Simulation summary

## Al3O3N (space group R-3m), Mg on Al's site, site 3a at 0 0 0
HSE06 results
remark: further charges may be stable
acceptor ionization energy (0/-1): 0.68 eV
E$_{c}$ − ε(0/-1): 5.17 eV

## Ni3ZnC (space group Pm-3m)
r2SCAN results
imaginary part of the interband dielectric function at 3 eV: 6.9
imaginary part of the interband dielectric function at 5 eV: 8.9

## orthorhombic La$_{3}$Si$_{5}$ (space group Cmcm)
r2SCAN results
absorption cross section per unit volume of a small sphere in water from 400 to 700 nm: 14 μm²/μm³
absorption cross section per unit volume of a small sphere in water from 700 to 1350 nm: 6.5 μm²/μm³

## Ag2Nb3TeSe6 (space group Amm2)
r2SCAN results
electronic density of states N(E$_{F}$) with SO coupling: 0.35 per eV per atom

## tetragonal Al$_{3}$Co$_{4}$Nb (space group P4/mmm)
MACE-MPA-0 (machine-learned potential) results
volume per atom: 12 Å^3/atom

## Sr3Al2O6 (space group I4/mmm), -1.2% biaxial strain in the (100) plane
PBEsol results
electron effective mass: 0.57 m0

## cubic Mn$_{4}$Ag$_{3}$SrO$_{12}$ (space group Im-3)
r²SCAN+U results
V$_{zz}$ at the Ag nucleus: -7.53 ×10²¹ V/m²
EFG asymmetry parameter η at the Ag site: 0.40
V$_{zz}$ at the Sr nucleus: 0.00 ×10²¹ V/m²
V$_{zz}$ at the Mn nucleus: -0.70 ×10²¹ V/m²
EFG asymmetry parameter η at the Mn site: 0.00
magnitude of the Mn quadrupole coupling constant: 5.57 MHz

## Fm-3m LaMg3(110) on Pnma YAlO3(001)
r²SCAN+rVV10 with HSE06 band edges results
remark: this method failed a lab check: a barrier's change between two metals on one substrate
n-type SBH: 2.74 eV
p-type SBH: 4.62 eV